Computed values

r²SCAN predicts that rhombohedral La-Ag-Zn compound La3Ag2Zn7 (No. 166) has an E_form of -0.3 eV per atom.
r²SCAN gives YPd3S4 (Pm-3n) an E_form of -1.0 eV per atom.
LAK predicts that MoNi2 (P6/mmm) has an E_form of 0.1 eV per atom.
r²SCAN predicts that CrB-type YGe (Cmcm) has an E_form of -1.0 eV per atom.
r²SCAN predicts that orthorhombic RuAl2Si (ruthenium aluminum silicide) (No. 63) has an E_form of -0.5 eV per atom.
r²SCAN gives SrPtAs (P63/mmc) an E_form of -1.1 eV per atom.
SevenNet-0 (machine-learned potential) gives MnRhCoAl (F-43m) an E_form of -0.5 eV per atom.
r²SCAN gives Cs2HAsO4·2H2O (P21/c) an E_form of -1.4 eV per atom.
r²SCAN gives monoclinic Mg-Zr-Cr compound Mg2ZrCr (No. 12) an E_form of 0.2 eV per atom.
r²SCAN predicts that monoclinic V5Se4S4 (No. 12) has an E_form of -1.1 eV per atom.
r²SCAN gives cubic Ta-V-Tc compound TaVTc2 (No. 225) an E_form of -0.5 eV per atom.
r²SCAN predicts that Be2Si2As3P (C2) has an E_form of -0.3 eV per atom.